First-principles data

r²SCAN+rVV10 run on LaV2Ru2Be intermetallic [No. 63] finished: volume of the conventional unit cell = 379.0 Å³, number of atoms in the cell = 24
DFT (r2SCAN) run on AlIn3N2SbP [No. 8] finished: cell volume = 331.6 Å³, number of formula units Z = 2